Calculated properties

## CsErCdTe3 (space group Cmcm), zirconium on the erbium site (Zr_Er), in the growth environment that most promotes this defect
r2SCAN+rVV10 with HSE06 band edges results
formation energy with Fermi level in mid gap: 0.54 eV

## MgCd3Zn2S6 (space group P3m1)
PET-MAD-S 1.6 (machine-learned potential) results
lowest optical phonon at the zone centre (negative if imaginary): 28.37 cm⁻¹
mean lattice thermal conductivity at 300 K: 6.245 W/(m K)
lattice thermal conductivity across the c axis at 300 K: 7.096 W/(m K)
lattice thermal conductivity along the c axis at 300 K: 4.543 W/(m K)
mean lattice thermal conductivity at 300 K with a single isotope of each element: 6.468 W/(m K)

## CaSn0.75Ru0.25O3 (space group Pnma), random alloy
HSE06 results
calculated band gap: 1.59 eV

## ZrMnGe (space group Pnma)
r2SCAN+rVV10 results
formation energy: -0.73 eV/atom

## C6H5AlO6P2 (space group P21/c)
r2SCAN+rVV10 results
density: 2.13 g/cm³

## YMg3Ga2 (space group Immm)
r2SCAN results
interband ε2 (3 eV): 14
interband ε2 (5 eV): 4.7

## HfNi5P (space group P4/mmm)
r2SCAN results
elastic constant (C11): 274 GPa
elastic constant (C12): 174 GPa
elastic constant (C13): 151 GPa
elastic constant (C33): 281 GPa
elastic constant (C44): 64.4 GPa
elastic constant (C66): 96.6 GPa

## CaNiSi4O10 (space group P2)
r2SCAN+U results
electrons per atom (filled shells, Ni 3d): 8.1
band centre from the valence band top (filled shells, Ni 3d): -2.89 eV
electrons per atom (filled shells, Si 3p): 0.9
band centre from the valence band top (filled shells, Si 3p): -5.66 eV
electrons per atom (filled shells, O 2p): 5.2
band centre from the valence band top (filled shells, O 2p): -3.66 eV